First-principles data

HSE06 predicts that KTl2VO4 [Pmn2_1] has a calculated minimum direct band gap of 2.88 eV, a calculated band gap with SOC of 2.60 eV and a calculated direct gap Eg,dir with spin-orbit coupling included of 2.79 eV. PBEsol predicts that Cd2HgO3 [R-3m] has an electronic density of states near the Fermi level (within about 0.4 eV) of 0.224 states/eV per atom, a Hill-averaged shear modulus GH of 12.39 GPa, a Young's modulus (Voigt–Reuss–Hill average) of 35.83 GPa, a C11 of 131.5 GPa, a C12 of 75.92 GPa and a C13 of 94.14 GPa. r2SCAN predicts that hexagonal La2O3 has a mean vibrational wavenumber of the La sublattice of 138 cm-1 and a mean vibrational wavenumber of the O sublattice of 329 cm-1. HSE06 + SOC predicts that the In0.125Al0.0625Ga0.8125As/InxGa1−xP (x = 0.625) heterojunction, strained to GaAs (001) has an Ec(second layer) - Ec(first layer) of 0.118 eV, an Ev(first layer) - Ev(second layer) of 0.440 eV, a calculated band gap of the first layer of 1.188 eV and a calculated band gap of the second layer of 1.745 eV. MACE-MPA-0 (machine-learned potential) gives Ta5Cr [P4/mmm] (remark: without LO-TO splitting) a highest phonon wavenumber at q = 0 (without LO–TO splitting) of 209 cm-1. HSE06 + SOC predicts that hole carriers in La2SiO4(CN2) [P-1] has a Seebeck coefficient at 300 K and a carrier concentration of 1e+18 cm⁻³ of 629 uV/K, a Seebeck coefficient at 300 K and a carrier concentration of 1e+19 cm⁻³ of 431 uV/K, a Seebeck coefficient at 300 K and a carrier concentration of 1e+20 cm⁻³ of 235 uV/K and a Seebeck coefficient at 300 K and a carrier concentration of 1e+21 cm⁻³ of 63 uV/K. r2SCAN+rVV10 predicts that K4Ce3S8 [R-3m] has a calculated bandgap of 1.23 eV. r2SCAN with HSE06 band edges predicts that a V_O center in Al4B6O15 [R3] (Wyckoff site 9b, x = 0.07, y = 0.68, z = 0.26, growth conditions minimizing the defect formation energy) (remark: further charges may be stable) has a defect formation energy at mid-gap of 2.56 eV. r2SCAN predicts that Zr2BS [R-3m] has a bulk modulus B0 of 144 GPa. r2SCAN+DMFT at 600 K with a fixed double counting, paramagnetic gives TiIrZn [P-3m1] a DMFT-calculated electronic gap of the paramagnet of 0.0 eV, a mass renormalisation factor within DMFT of 1.06, a γ_DMFT per f.u. of 1.5 mJ/(mol K²), a largest DMFT instantaneous local moment m_inst along the spin quantisation axis of 1.57 μB and a maximum single-axis long-lived local moment of the paramagnetic phase from DMFT of 0.06 μB. r2SCAN + SOC gives C22H8F8I4 [P-1] a VB spin splitting of 0.00 meV, a linear-in-k valence-band spin-splitting parameter of 0.00 eV Å, a spin-splitting energy ΔE (CB) of 0.00 meV and a spin-splitting coefficient α for conduction electrons of 0.00 eV Å. r2SCAN gives Fe5Ni3 [Fmmm] a CIELAB lightness of 82, a redness (a*) of 0.00, a b* (CIELAB color) of 2 and a CIELAB chroma C* of 2. r2SCAN predicts that Mg2CdSeS2 [Cmc2_1] has a binding energy Eb of the Frohlich hole polaron of 84 meV and an electron polaron binding energy (Fröhlich model) of 32 meV. HSE06 predicts that K2InGaTe4 [I-4] (I-4 order with 100% unlike pairs) has a volume of 39.2 Å^3/atom. r2SCAN+U predicts that CaCrO3 [C2/c] has a valence-band hole effective mass at an angle of 2° to c of 1.6 mₑ, an effective mass of holes in the b direction of 1.9 mₑ and a hole effective mass at 2° from the a* axis of 7.8 mₑ. r2SCAN + SOC predicts that TlSe-type InTe (remark: The undoped crystal's own electrons and holes change the coefficient by 10 μV/K or more up to 10¹⁹ per cm³ at 300 K, up to 10²⁰ at 600 K and up to 10²⁰ at 900 K, and the second set's often at heavier doping and lower temperature too. Those values, of which some even have their sign reversed, hang on the overlap, and on giving electrons and holes the same relaxation time. r2SCAN can close a real gap. HSE06 gives these bands a gap of 0.15 eV) has a S (undoped, τ ∝ 1/DOS, 300 K) of -18 uV/K, a S (undoped, τ ∝ 1/DOS, 600 K) of 11 uV/K and a S (undoped, τ ∝ 1/DOS, 900 K) of 24 uV/K.